At the PET-OMat-S (machine-learned potential) level, AlInSe2 (Pnma) shows a lowest optical phonon at the zone centre (negative if imaginary) of 22.35 cm⁻¹.

At the HSE06 level, ε-NiIn (P6/mmm) shows a lowest optical phonon at the zone centre (negative if imaginary) of 74.72 cm⁻¹.

According to HSE06+D3(BJ), cinnabar-type HgO (biaxially strained by +4.5% in the (11-20) plane) has a lowest optical phonon at the zone centre (negative if imaginary) of 31.18 cm⁻¹.

According to PBEsol, LiHSe (Ama2) has a lowest optical phonon at the zone centre (negative if imaginary) of 73.36 cm⁻¹, a mean electronic relative permittivity of 3.696 and a long-wavelength refractive index (mean over directions) of 1.922.

According to r2SCAN, In2AlGaSe4 (I-42m) has a lowest optical phonon at the zone centre (negative if imaginary) of -47.34 cm⁻¹.

At the PET-OMAD-S (machine-learned potential) level, Ti2NbZrSi4 (Pm) shows a lowest optical phonon at the zone centre (negative if imaginary) of 146.1 cm⁻¹.

At the PET-OMAD-S (machine-learned potential) level, AlHfSi (P-62m) shows a lowest optical phonon at the zone centre (negative if imaginary) of 106.4 cm⁻¹.

At the SevenNet-0+D3(BJ) (machine-learned potential) level, ScSiTe3 (R-3) shows a lowest optical phonon at the zone centre (negative if imaginary) of 48.32 cm⁻¹.

At the PBEsol level, vacancy-ordered double perovskite Cs2ZrBr6 (Fm-3m) shows a lowest optical phonon at the zone centre (negative if imaginary) of 28.43 cm⁻¹, a mean electronic relative permittivity of 3.638, a long-wavelength refractive index (mean over directions) of 1.907 and a birefringence (extraordinary less ordinary index) of 0.000.

According to HISS, AlB2P2Sb (P3m1) (keeping the GaB2P2Sb lattice) has a lowest optical phonon at the zone centre (negative if imaginary) of 106.5 cm⁻¹.

According to PET-OMat-S+D3(BJ) (machine-learned potential), CuC4N3 (Ima2) has a lowest optical phonon at the zone centre (negative if imaginary) of 64.77 cm⁻¹.

At the PBEsol level, GaNi2La (R-3m) shows a lowest optical phonon at the zone centre (negative if imaginary) of 83.08 cm⁻¹.